formula & symmetry & theory & interband ε_2 at 3 eV & interband ε_2 at 5 eV \\
\hline
Au4AgPd & C2/m, #12 & r2SCAN & 7.6 & 4.8 \\
Sr2Pd3In2 & C2/m & r2SCAN & 7.7 & 3.6 \\